melt-quenched amorphous Ti0.39Zr0.32W0.29 was studied in r²SCAN (remark: a learned potential made the glass; some cells are partly ordered), where its states at Fermi level equals 1.1 per eV per atom and its bare Sommerfeld coefficient equals 3.0 ×10⁻⁴ k_B/K per atom.
Sm3Ir2Si2 (Cmcm, no. 63) was studied in r²SCAN (remark: 4f levels left out), where its states at Fermi level equals 0.43 per eV per atom, its unenhanced Sommerfeld coefficient equals 7.07 mJ/(mol K²), its density equals 10.17 g/cm³ and its states at Fermi level with spin-orbit coupling equals 0.43 per eV per atom.
melt-quenched amorphous W0.57Ti0.35Zn0.08 was studied in r²SCAN (remark: a learned potential made the glass; some cells are partly ordered), where its states at Fermi level equals 0.82 per eV per atom and its bare Sommerfeld coefficient equals 2.3 ×10⁻⁴ k_B/K per atom.
W2O5 (P2/m, no. 10) was studied in r²SCAN+U, where its states at Fermi level equals 0.13 per eV per atom, its unenhanced Sommerfeld coefficient equals 2.24 mJ/(mol K²), its density equals 7.89 g/cm³ and its states at Fermi level with spin-orbit coupling equals 0.14 per eV per atom.